According to PET-MAD-S 1.6 (machine-learned potential), BaCd2AuZn in I4mm has a shear modulus (VRH average) of 15.16 GPa, a Young's modulus E in the Hill approximation of 41.25 GPa, an elastic modulus C11 of 65.29 GPa, an elastic modulus C12 of 34.37 GPa, an elastic modulus C13 of 46.01 GPa and an elastic modulus C33 of 61.92 GPa.
At the PET-OMat-S (machine-learned potential) level, Pd3Cu3Ga2 in Pmmm shows a shear modulus (VRH average) of 50.04 GPa, a Young's modulus E in the Hill approximation of 134.5 GPa, a ν (Hill average) of 0.344, a longitudinal wave speed c_L in a polycrystal of 4.650 km s⁻¹, a transverse sound velocity v_t of the polycrystalline aggregate of 2.268 km s⁻¹ and a Debye temperature derived from elastic moduli of 315.8 K.
At the PET-MAD-S 1.6 (machine-learned potential) level, LaMg6Al2 in P4/mmm shows a shear modulus (VRH average) of 23.91 GPa, a Young's modulus E in the Hill approximation of 61.64 GPa, an elastic modulus C11 of 66.60 GPa, an elastic modulus C12 of 43.09 GPa, an elastic modulus C13 of 38.08 GPa and an elastic modulus C33 of 66.78 GPa.
According to PET-OMAD-S (machine-learned potential), IrRhAu4Zn10 in Cmmm has a shear modulus (VRH average) of 44.25 GPa, a Young's modulus E in the Hill approximation of 120.2 GPa, a highest zone-center phonon frequency of the computed cell of 212.6 cm-1, a mixing energy relative to IrAu2Zn5 and RhAu2Zn5 in the I4/mmm structure of 0.290 meV atom⁻¹, a ν (Hill average) of 0.358 and a longitudinal wave speed c_L in a polycrystal of 3.994 km s⁻¹.
At the GGA-PBEsol level, SrCuBiTe3 in P2_1/m shows a shear modulus (VRH average) of 17.91 GPa, a Young's modulus E in the Hill approximation of 45.88 GPa, a ν (Hill average) of 0.281, a longitudinal wave speed c_L in a polycrystal of 2.965 km s⁻¹ and a transverse sound velocity v_t of the polycrystalline aggregate of 1.637 km s⁻¹.
According to PET-OMAD-S (machine-learned potential), AlB4P4Sb in Imm2 has a shear modulus (VRH average) of 79.98 GPa, a Young's modulus E in the Hill approximation of 198.8 GPa, a ν (Hill average) of 0.243, an estimated Vickers hardness (empirical correlation) of 12.08 GPa, a longitudinal wave speed c_L in a polycrystal of 7.998 km s⁻¹ and a transverse sound velocity v_t of the polycrystalline aggregate of 4.662 km s⁻¹.
At the PET-OMAD-S (machine-learned potential) level, Cd4Hg4S7Se in P3m1 shows a shear modulus (VRH average) of 14.68 GPa, a Young's modulus E in the Hill approximation of 40.62 GPa, an elastic modulus C11 of 79.51 GPa, an elastic modulus C12 of 52.18 GPa, an elastic modulus C13 of 42.09 GPa and an elastic modulus C33 of 91.27 GPa.
At the PET-OMAD-S (machine-learned potential) level, RuIrGa2 in P4/mmm shows a shear modulus (VRH average) of 91.52 GPa, a Young's modulus E in the Hill approximation of 240.5 GPa, an elastic modulus C11 of 341.5 GPa, an elastic modulus C12 of 144.4 GPa, an elastic modulus C13 of 161.5 GPa and an elastic modulus C33 of 319.2 GPa.
According to PET-OMAD-S (machine-learned potential), LuSi2TaO8 in I-4 has a shear modulus (VRH average) of 99.67 GPa, a Young's modulus E in the Hill approximation of 259.1 GPa, an elastic modulus C11 of 424.8 GPa, an elastic modulus C12 of 183.1 GPa, an elastic modulus C13 of 128.1 GPa and an elastic modulus C33 of 275.5 GPa.
At the DFT-LDA level, RbLiSe in P4/nmm (on the lattice of KLiSe) shows a shear modulus (VRH average) of 15.37 GPa, a Young's modulus E in the Hill approximation of 41.11 GPa, an elastic modulus C11 of 70.74 GPa, an elastic modulus C12 of 21.15 GPa and an elastic modulus C13 of 31.44 GPa.
According to GGA-PBEsol, Na2MnF6 in P-31m has a shear modulus (VRH average) of 23.78 GPa, a Young's modulus E in the Hill approximation of 60.59 GPa, a maximum atom-resolved spin moment of 2.489 Bohr magnetons, a ν (Hill average) of 0.274, a longitudinal wave speed c_L in a polycrystal of 4.909 km s⁻¹ and a transverse sound velocity v_t of the polycrystalline aggregate of 2.740 km s⁻¹.
At the GGA-PBEsol level, Ca2SnTe3 in Immm shows a shear modulus (VRH average) of 24.24 GPa, a Young's modulus E in the Hill approximation of 61.08 GPa, a ν (Hill average) of 0.260, a longitudinal wave speed c_L in a polycrystal of 3.821 km s⁻¹ and a transverse sound velocity v_t of the polycrystalline aggregate of 2.176 km s⁻¹.
At the MACE-MPA-0 (machine-learned potential) level, Y3Sc2GaSe6 in Cm shows a shear modulus (VRH average) of 34.50 GPa, a Young's modulus E in the Hill approximation of 88.09 GPa, a highest zone-center phonon frequency of the computed cell of 190.5 cm-1, a mixing energy relative to YScSe2 and YGaSe2 in the R3m structure of 5.225 meV atom⁻¹, a ν (Hill average) of 0.277 and a longitudinal wave speed c_L in a polycrystal of 4.585 km s⁻¹.
At the PET-OMat-S (machine-learned potential) level, Ti5Tl3 in Cmmm shows a shear modulus (VRH average) of 26.18 GPa, a Young's modulus E in the Hill approximation of 71.86 GPa, a ν (Hill average) of 0.372, a longitudinal wave speed c_L in a polycrystal of 3.747 km s⁻¹, a transverse sound velocity v_t of the polycrystalline aggregate of 1.691 km s⁻¹ and a Debye temperature derived from elastic moduli of 211.6 K.
According to MACE-MPA-0 (machine-learned potential), MgCdSe2 in P4/mmm has a shear modulus (VRH average) of 31.97 GPa, a Young's modulus E in the Hill approximation of 81.91 GPa, an elastic modulus C11 of 107.3 GPa, an elastic modulus C12 of 43.39 GPa, an elastic modulus C13 of 38.53 GPa and an elastic modulus C33 of 105.9 GPa.
According to PET-MAD-S 1.6 (machine-learned potential), Cs2AsCl5 in I4mm has a shear modulus (VRH average) of 6.16 GPa, a Young's modulus E in the Hill approximation of 15.57 GPa, an elastic modulus C11 of 17.66 GPa, an elastic modulus C12 of 6.06 GPa, an elastic modulus C13 of 8.61 GPa and an elastic modulus C33 of 17.52 GPa.
At the GGA-PBEsol level, CaZrTeO6 in P312 shows a shear modulus (VRH average) of 46.90 GPa, a Young's modulus E in the Hill approximation of 121.6 GPa, an elastic modulus C11 of 226.9 GPa, an elastic modulus C12 of 116.2 GPa and an elastic modulus C13 of 54.45 GPa.
According to PET-OMat-S (machine-learned potential), Cs2CdSbH in P2_1/m has a shear modulus (VRH average) of 5.70 GPa, a Young's modulus E in the Hill approximation of 14.63 GPa, a ν (Hill average) of 0.283, a longitudinal wave speed c_L in a polycrystal of 2.141 km s⁻¹, a transverse sound velocity v_t of the polycrystalline aggregate of 1.177 km s⁻¹ and a Debye temperature derived from elastic moduli of 113.8 K.
At the PET-OMat-S (machine-learned potential) level, ErZrTi2P2 in I4mm shows a shear modulus (VRH average) of 76.70 GPa, a Young's modulus E in the Hill approximation of 190.0 GPa, an elastic modulus C11 of 191.0 GPa, an elastic modulus C12 of 98.20 GPa, an elastic modulus C13 of 72.88 GPa and an elastic modulus C33 of 220.1 GPa.
According to r2SCAN+D3(BJ), Rn in Fm-3m (started as R-3m) has a shear modulus (VRH average) of 1.96 GPa, a Young's modulus E in the Hill approximation of 4.90 GPa, an elastic modulus C11 of 4.80 GPa, an elastic modulus C12 of 2.50 GPa and an elastic modulus C44 of 2.80 GPa.
According to PET-MAD-S 1.6 (machine-learned potential), ScBSe3 in R-3c has a shear modulus (VRH average) of 32.38 GPa, a Young's modulus E in the Hill approximation of 82.84 GPa, an elastic modulus C11 of 124.8 GPa, an elastic modulus C12 of 48.18 GPa, an elastic modulus C13 of 39.65 GPa and an elastic modulus C33 of 77.01 GPa.
According to PET-OMat-S (machine-learned potential), NiCo2Sn2 in P3m1 has a shear modulus (VRH average) of 52.70 GPa, a Young's modulus E in the Hill approximation of 138.9 GPa, an elastic modulus C11 of 202.8 GPa, an elastic modulus C12 of 113.9 GPa, an elastic modulus C13 of 62.29 GPa and an elastic modulus C33 of 258.2 GPa.
At the PET-OMat-S (machine-learned potential) level, TiCoB3 in Cmcm shows a shear modulus (VRH average) of 202.2 GPa, a Young's modulus E in the Hill approximation of 482.7 GPa, a ν (Hill average) of 0.194, a longitudinal wave speed c_L in a polycrystal of 9.749 km s⁻¹, a transverse sound velocity v_t of the polycrystalline aggregate of 6.008 km s⁻¹ and a Debye temperature derived from elastic moduli of 976.4 K.
According to r2SCAN meta-GGA, RbNaPb2As2 in Cm has a shear modulus (VRH average) of 13.70 GPa, a Young's modulus E in the Hill approximation of 34.51 GPa, a ν (Hill average) of 0.259, a longitudinal wave speed c_L in a polycrystal of 2.692 km s⁻¹, a transverse sound velocity v_t of the polycrystalline aggregate of 1.536 km s⁻¹ and a Debye temperature derived from elastic moduli of 160.0 K.